compound	space group	system	theory	remark	result
AgInW2O8	P2/c	oxygen self-interstitial (O_{i})	r2SCAN with HSE06 band edges	further charges may be stable	zero-phonon line (ZPL) for hole capture at q = -2 2.00 eV
Lu2WO6	P2/c	F on O's site, site 4g at 0.01 0.14 0.89	r2SCAN with HSE06 band edges	further charges may be stable	zero-phonon line (ZPL) for hole capture at q = 0 3.55 eV; reorganisation energy λ for hole capture by a centre of charge 0 0.87 eV; average phonon energy for hole capture in charge state 0 78 meV; lower bound to the Huang-Rhys S factor for hole capture at a centre in charge state 0 11.2; classical NMP hole-capture barrier (initial charge state 0) 2.06 eV; PL peak position for radiative hole capture by the 0 charge state 2.68 eV
ZnGaAlO4	Imma	europium substituting for zinc (Eu_{Zn})	r2SCAN with HSE06 band edges	-	zero-phonon line (ZPL) for hole capture at q = 0 3.65 eV; reorganisation energy λ for hole capture by a centre of charge 0 0.74 eV; average phonon energy for hole capture in charge state 0 80 meV; lower bound to the Huang-Rhys S factor for hole capture at a centre in charge state 0 9.2; PL peak position for radiative hole capture by the 0 charge state 2.92 eV
AgPS	Pnma	P vacancy	r2SCAN with HSE06 band edges	-	zero-phonon line (ZPL) for hole capture at q = 0 0.49 eV; reorganisation energy λ for hole capture by a centre of charge 0 0.46 eV; average phonon energy for hole capture in charge state 0 22 meV; lower bound to the Huang-Rhys S factor for hole capture at a centre in charge state 0 21.1; classical NMP hole-capture barrier (initial charge state 0) 0.00 eV
SrZrF6	Cmme	Li on Sr's site	r2SCAN with HSE06 band edges	-	0–0 transition energy for electron capture starting from charge state 0 7.74 eV; reorganization energy for electron capture by the q = 0 defect 3.32 eV; luminescence band maximum for radiative capture of an electron by the defect with charge 0 4.43 eV; emission FWHM at 300 K for electron capture in charge state 0 1.10 eV
InTe	R-3m	iodine substituting for tellurium (I_{Te})	r2SCAN+rVV10 with HSE06 band edges	further charges may be stable	zero-phonon line (ZPL) for hole capture at q = -1 0.73 eV; reorganisation energy λ for hole capture by a centre of charge -1 0.34 eV; average phonon energy for hole capture in charge state -1 11 meV; lower bound to the Huang-Rhys S factor for hole capture at a centre in charge state -1 30.7; classical NMP hole-capture barrier (initial charge state -1) 0.11 eV; PL peak position for radiative hole capture by the -1 charge state 0.39 eV
SrSnO3	Imma	lithium substituting for strontium (Li_{Sr})	r2SCAN with HSE06 band edges	The perfect crystal gains by a distortion that a defect or a carrier set off in another calculation, so it is probably unstable at 0 K, and these numbers are for the undistorted form	0–0 transition energy for electron capture starting from charge state 0 2.50 eV; reorganization energy for electron capture by the q = 0 defect 0.97 eV; mean phonon energy Eph for capture of an electron by the 0 charge state 51 meV; lower bound on the electron–phonon coupling strength (Huang–Rhys S) for electron capture at defect charge 0 19.2; classical electron capture barrier for charge state 0 0.60 eV; luminescence band maximum for radiative capture of an electron by the defect with charge 0 1.53 eV
WMoSe2S2	P-6m2	Cr on W's site	r2SCAN+rVV10 with HSE06 band edges	-	zero-phonon line (ZPL) for hole capture at q = -1 0.84 eV; reorganisation energy λ for hole capture by a centre of charge -1 0.16 eV; average phonon energy for hole capture in charge state -1 26 meV; lower bound to the Huang-Rhys S factor for hole capture at a centre in charge state -1 6.1; classical NMP hole-capture barrier (initial charge state -1) 0.72 eV; PL peak position for radiative hole capture by the -1 charge state 0.68 eV
BiSnSbO6	P312	oxygen-site vacancy (V_{O})	r2SCAN with HSE06 band edges	further charges may be stable	0–0 transition energy for electron capture starting from charge state +2 1.78 eV; reorganization energy for electron capture by the q = +2 defect 1.20 eV; mean phonon energy Eph for capture of an electron by the +2 charge state 38 meV; lower bound on the electron–phonon coupling strength (Huang–Rhys S) for electron capture at defect charge +2 31.8; classical electron capture barrier for charge state +2 0.07 eV
LiNbO3-type MgTiO3	R3c	chlorine substituting for oxygen (Cl_{O})	r2SCAN with HSE06 band edges	further charges may be stable	zero-phonon line (ZPL) for hole capture at q = 0 4.27 eV; reorganisation energy λ for hole capture by a centre of charge 0 0.82 eV; average phonon energy for hole capture in charge state 0 81 meV; lower bound to the Huang-Rhys S factor for hole capture at a centre in charge state 0 10.2; classical NMP hole-capture barrier (initial charge state 0) 3.63 eV; PL peak position for radiative hole capture by the 0 charge state 3.45 eV
HfS2	Fd-3m	Nb on Hf's site	r2SCAN with HSE06 band edges	-	zero-phonon line (ZPL) for hole capture at q = 0 1.08 eV; reorganisation energy λ for hole capture by a centre of charge 0 0.34 eV; average phonon energy for hole capture in charge state 0 34 meV; lower bound to the Huang-Rhys S factor for hole capture at a centre in charge state 0 10.0; classical NMP hole-capture barrier (initial charge state 0) 0.41 eV; PL peak position for radiative hole capture by the 0 charge state 0.74 eV
RbHfF5	Cmce	scandium substituting for hafnium (Sc_{Hf})	r2SCAN with HSE06 band edges	-	0–0 transition energy for electron capture starting from charge state 0 7.36 eV; reorganization energy for electron capture by the q = 0 defect 2.61 eV; mean phonon energy Eph for capture of an electron by the 0 charge state 47 meV; lower bound on the electron–phonon coupling strength (Huang–Rhys S) for electron capture at defect charge 0 55.8; classical electron capture barrier for charge state 0 2.15 eV; luminescence band maximum for radiative capture of an electron by the defect with charge 0 4.74 eV
2H-WSe2	P63/mmc	Zn on W's site	HSE06	further charges may be stable	0–0 transition energy for electron capture starting from charge state 0 1.15 eV; reorganization energy for electron capture by the q = 0 defect 0.06 eV; luminescence band maximum for radiative capture of an electron by the defect with charge 0 1.09 eV; emission FWHM at 300 K for electron capture in charge state 0 0.13 eV
rutile SnO2	P4_2/mnm	carbon substituting for tin (C_{Sn})	r2SCAN with HSE06 band edges	further charges may be stable	0–0 transition energy for electron capture starting from charge state +1 1.56 eV; reorganization energy for electron capture by the q = +1 defect 0.69 eV; mean phonon energy Eph for capture of an electron by the +1 charge state 63 meV; lower bound on the electron–phonon coupling strength (Huang–Rhys S) for electron capture at defect charge +1 11.1; classical electron capture barrier for charge state +1 0.27 eV; luminescence band maximum for radiative capture of an electron by the defect with charge +1 0.87 eV
3R-CuInO2	-	indium on the copper site (In_{Cu})	r2SCAN with HSE06 band edges	further charges may be stable	zero-phonon line (ZPL) for hole capture at q = 0 1.18 eV; reorganisation energy λ for hole capture by a centre of charge 0 0.21 eV; average phonon energy for hole capture in charge state 0 50 meV; classical NMP hole-capture barrier (initial charge state 0) 1.12 eV; PL peak position for radiative hole capture by the 0 charge state 0.97 eV; emission FWHM at 300 K for hole capture in charge state 0 0.28 eV
Ba2CaC6O6N6	R-3	manganese substituting for calcium (Mn_{Ca})	r2SCAN with HSE06 band edges	further charges may be stable	0–0 transition energy for electron capture starting from charge state +1 4.26 eV; reorganization energy for electron capture by the q = +1 defect 1.23 eV; mean phonon energy Eph for capture of an electron by the +1 charge state 87 meV; lower bound on the electron–phonon coupling strength (Huang–Rhys S) for electron capture at defect charge +1 14.2; classical electron capture barrier for charge state +1 1.86 eV; luminescence band maximum for radiative capture of an electron by the defect with charge +1 3.03 eV